Computed values

At the r2SCAN level, the (001) surface of FeCo3Ga4 [P4/mmm] (ending in half a plane of Fe over Ga) shows a surface energy per unit area of 2.07 J/m^2. According to r2SCAN, the (1 1 0) surface plane of Er$_2$Pd$_2$In [P4/mbm] (half a plane of In termination above Er) has a surface energy per unit area of 1.41 J/m^2. According to r2SCAN+rVV10, the (1 0 2) surface plane of Ga$_4$GeSb$_2$Se [I$\bar{4}$2m] has a surface energy per unit area of 0.70 J/m^2. According to r2SCAN, the (1 0 0) surface plane of Zr$_5$Ni$_4$Al [P4/m] (half a plane of Zr termination above Ni) has a surface energy per unit area of 2.13 J/m^2. At the WC level, the (1 0 0) surface plane of AIS (AgInS$_2$) [Pna2$_1$] (14.0 Å thick) (remark: doubtful: it includes the strain energy of another functional's geometry) shows a surface energy per unit area of 0.39 J/m^2. According to r2SCAN+rVV10, a C6H4AgN5(122) slab [P-1] (top layer AgCN5H3, then C5H) has a surface energy per unit area of 0.16 J/m^2. According to r2SCAN, the (11-23) surface of Li2Mg3VMo6N12 [P-31m] has a surface energy per unit area of 2.50 J/m^2. At the r2SCAN level, the (1 1 0) surface plane of Sr$_3$Rh$_4$Pb$_{13}$ [Pm$\bar{3}$n] shows a surface energy per unit area of 0.65 J/m^2.